Calculations on Hf3Sb2 [R-3m] with LDA yield a unit cell volume (hexagonal axes, 30 atoms) of 679.6 Å³. With rSCAN, we obtain for AlIn2As3 [P-3m1] a unit-cell volume (Z = 1) of 128.1 Å³. With PET-MAD-S 1.6+D3(BJ) (machine-learned potential), we obtain for SnCaF4 [P4/nmm] a unit-cell volume (Z = 2) of 174.0 Å³ and a volume per atom of 14.50 Å³. With PBEsol, we obtain for Si3CGe2 [I-4m2] a conventional cell volume of 203.3 Å³ and a number of atoms in the cell of 12. With r2SCAN, we obtain for OsBiO4 [Cmcm] a volume of the unit cell (Z = 4) of 316.3 Å³. With r2SCAN, we obtain for ZnFeHf2 [P4/mmm] a unit cell volume of 67.52 Å³ and a number of atoms in the cell of 4. With LDA, we obtain for PtIrMn3Mo3 [Pm] a cell volume (Z = 1) of 105.0 Å³. With r2SCAN, we obtain for Sn3PdRh2Mg3 [P-62m] a volume of the conventional unit cell of 160.7 Å³, a number of atoms in the cell of 9 and a volume per atom of 17.86 Å³. With AM05, we obtain for LiZrNO [Pmmn] a unit-cell volume (Z = 2) of 86.51 Å³. Calculations on TlOCl [R-3m] with r²SCAN+rVV10 yield a cell volume (hexagonal axes, Z = 6) of 338.4 Å³. With r2SCAN, we obtain for AuGeN [P21/m] a cell volume (78 atoms) of 1181 Å³ and a volume per atom of 15.14 Å³. With TM, we obtain for MgMoSe4 [P2/c] a unit cell volume (12 atoms) of 276.5 Å³. Calculations on ordered W0.625Mo0.375 [Pm] with MACE-MPA-0 (machine-learned potential) yield a volume of the unit cell (8 atoms) of 128.7 Å³. Calculations on SnGe4Pb [P21] with r2SCAN yield a cell volume (12 atoms) of 330.2 Å³. With PBEsol, we obtain for Sr2AgSc2Ge2VO12 [I41/acd] a conventional cell volume of 2069 Å³ and a number of atoms in the cell of 160. With MACE-MPA-0 (machine-learned potential), we obtain for AlGa2Ni3 [P4/mmm] a volume of the unit cell of 73.62 Å³, a number of formula units Z of 1 and a volume per atom of 12.27 Å³.